Calculated properties

r2SCAN gives adamite (Zn₂(AsO₄)(OH)) a constant-volume heat capacity at 50 K of 28.8 J/(mol K), a constant-volume heat capacity at 100 K of 71.1 J/(mol K), a constant-volume heat capacity at 200 K of 126.0 J/(mol K), a constant-volume heat capacity at 298 K of 157.5 J/(mol K), a constant-volume heat capacity at 600 K of 196.2 J/(mol K) and a constant-volume heat capacity at 1000 K of 209.7 J/(mol K).

r2SCAN gives tetragonal zircon BiVO₄ a constant-volume heat capacity at 50 K of 30.6 J/(mol K), a constant-volume heat capacity at 100 K of 62.4 J/(mol K), a constant-volume heat capacity at 200 K of 97.8 J/(mol K), a constant-volume heat capacity at 298 K of 115.8 J/(mol K), a constant-volume heat capacity at 600 K of 138.0 J/(mol K) and a constant-volume heat capacity at 1000 K of 145.2 J/(mol K).